First-principles data

We ran PET-MAD-S 1.6+D3(BJ) (machine-learned potential) on ordered In0.75Al0.25P0.5Sb0.5 (Cm) and found that its cell volume (16 atoms) is 449.3 Å³.
When Ru3OsTe4Se4 (C2/m) is calculated with DFT (PBEsol), the cell volume is 489.8 Å³, the number of formula units Z is 2 and the volume per atom is 20.41 Å³.